Simulation summary

## Mg4NiPtS8 in No. 12
PBEsol+DMFT results
largest lasting magnetic moment of any d shell in the paramagnetic regime: 0.157 μB
maximum short-time (τ = 0) d-shell moment: 1.135 μB
quasiparticle mass enhancement: 1.106

## Ba2FePbF6 in No. 123
PBEsol+DMFT results
largest lasting magnetic moment of any d shell in the paramagnetic regime: 2.941 μB
maximum short-time (τ = 0) d-shell moment: 2.960 μB

## CrCo4Rh2Pd in No. 115, cell parameters taken from CrIr4Rh2Pd
PBEsol+DMFT results
largest lasting magnetic moment of any d shell in the paramagnetic regime: 2.483 μB
maximum short-time (τ = 0) d-shell moment: 3.161 μB

## CaCuO2 in No. 123, -1.5% uniaxial strain parallel to [110]
PBEsol+DMFT results
largest lasting magnetic moment of any d shell in the paramagnetic regime: 0.225 μB
maximum short-time (τ = 0) d-shell moment: 0.789 μB
quasiparticle mass enhancement: 2.014

## VWMo2Si8 in No. 35
PBEsol+DMFT results
largest lasting magnetic moment of any d shell in the paramagnetic regime: 0.253 μB
maximum short-time (τ = 0) d-shell moment: 1.803 μB
quasiparticle mass enhancement: 1.151

## Cu2MnSnS4 in Aem2, on the lattice of Cu2HgSnS4
PBEsol+DMFT results
largest lasting magnetic moment of any d shell in the paramagnetic regime: 4.468 μB
maximum short-time (τ = 0) d-shell moment: 4.515 μB

## alpha-titanium in No. 194
PBEsol+DMFT results
largest lasting magnetic moment of any d shell in the paramagnetic regime: 0.139 μB
maximum short-time (τ = 0) d-shell moment: 1.680 μB
quasiparticle mass enhancement: 1.211

## CoAl in R-3m
PBEsol+DMFT results
largest lasting magnetic moment of any d shell in the paramagnetic regime: 0.143 μB
maximum short-time (τ = 0) d-shell moment: 1.314 μB
quasiparticle mass enhancement: 1.382

## Co2N in Pbcn
PBEsol+DMFT results
largest lasting magnetic moment of any d shell in the paramagnetic regime: 0.304 μB
maximum short-time (τ = 0) d-shell moment: 1.542 μB
quasiparticle mass enhancement: 1.637

## Mn2Ir5Rh5 in Pmmm, 1 + 1 superlattice
PBEsol+DMFT results
largest lasting magnetic moment of any d shell in the paramagnetic regime: 2.713 μB
maximum short-time (τ = 0) d-shell moment: 3.150 μB

## CrCu3As2 in No. 115
PBEsol+DMFT results
largest lasting magnetic moment of any d shell in the paramagnetic regime: 2.375 μB
maximum short-time (τ = 0) d-shell moment: 2.946 μB

## YNbO4 (yttrium niobate) in No. 13, neutral Nb_Y, 24-atom simulation cell
PBEsol+DMFT results
largest lasting magnetic moment of any d shell in the paramagnetic regime: 0.892 μB
maximum short-time (τ = 0) d-shell moment: 1.511 μB